Calculated properties

We ran r2SCAN meta-GGA on Mn₂Cs₃Se₄ in C2/c and found that its cell volume per atom is 35.6 Å³/atom.